{"formula": "CaPd4P2 (calcium palladium phosphide)", "sg": "Cmmm, no. 65", "xc": "r²SCAN", "distance to the convex hull [meV atom⁻¹]": 31, "cohesive energy of the solid [eV atom⁻¹]": 4.40, "density of states at the Fermi level [per eV per atom]": 0.36, "unrenormalised electronic heat capacity coefficient [mJ/(mol K²)]": 5.88, "density ρ [g/cc]": 7.82}
{"formula": "CaPt4Si12 (calcium platinum silicide)", "sg": "Im-3, no. 204", "xc": "r²SCAN", "distance to the convex hull [meV atom⁻¹]": 95, "cohesive energy of the solid [eV atom⁻¹]": 5.12, "density of states at the Fermi level [per eV per atom]": 0.51, "unrenormalised electronic heat capacity coefficient [mJ/(mol K²)]": 20.4, "density ρ [g/cc]": 6.57, "formation energy E_f calculated with spin–orbit coupling (SOC) [eV atom⁻¹]": -0.369}
{"formula": "intermetallic MgCuAgGa", "sg": "F-43m, no. 216", "xc": "r²SCAN", "distance to the convex hull [meV atom⁻¹]": 89, "cohesive energy of the solid [eV atom⁻¹]": 2.92, "density of states at the Fermi level [per eV per atom]": 0.20, "unrenormalised electronic heat capacity coefficient [mJ/(mol K²)]": 1.88, "density ρ [g/cc]": 7.15}
{"formula": "BaAgGe2", "sg": "Cmcm", "xc": "r²SCAN", "distance to the convex hull [meV atom⁻¹]": 77, "cohesive energy of the solid [eV atom⁻¹]": 3.56, "density of states at the Fermi level [per eV per atom]": 0.37, "unrenormalised electronic heat capacity coefficient [mJ/(mol K²)]": 3.48, "density ρ [g/cc]": 6.47}
{"formula": "BaPdCuGa2", "sg": "P4/nmm", "xc": "r²SCAN", "distance to the convex hull [meV atom⁻¹]": 71, "cohesive energy of the solid [eV atom⁻¹]": 3.61, "density of states at the Fermi level [per eV per atom]": 0.47, "unrenormalised electronic heat capacity coefficient [mJ/(mol K²)]": 5.50, "density ρ [g/cc]": 7.01}
{"formula": "SrInAl", "sg": "Ima2", "xc": "r²SCAN", "distance to the convex hull [meV atom⁻¹]": 21, "cohesive energy of the solid [eV atom⁻¹]": 3.03, "density of states at the Fermi level [per eV per atom]": 0.22, "unrenormalised electronic heat capacity coefficient [mJ/(mol K²)]": 1.53, "density ρ [g/cc]": 4.63}
{"formula": "Ba3AgGa2", "sg": "Cmmm", "xc": "r²SCAN", "distance to the convex hull [meV atom⁻¹]": 94, "cohesive energy of the solid [eV atom⁻¹]": 2.76, "density of states at the Fermi level [per eV per atom]": 0.49, "unrenormalised electronic heat capacity coefficient [mJ/(mol K²)]": 6.96, "density ρ [g/cc]": 5.39}
{"formula": "intermetallic ScWFe", "sg": "Imma, no. 74", "xc": "r²SCAN", "distance to the convex hull [meV atom⁻¹]": 131, "cohesive energy of the solid [eV atom⁻¹]": 5.51, "density of states at the Fermi level [per eV per atom]": 0.74, "unrenormalised electronic heat capacity coefficient [mJ/(mol K²)]": 5.22, "density ρ [g/cc]": 9.62, "formation energy E_f calculated with spin–orbit coupling (SOC) [eV atom⁻¹]": 0.053}